Calculated properties

According to r²SCAN, anti-ThCr2Si2-type BiGd2O2 (-0.5% uniaxial strain along [001]) has a lowest optical phonon frequency at Γ (imaginary shown as negative) of 55.89 cm⁻¹.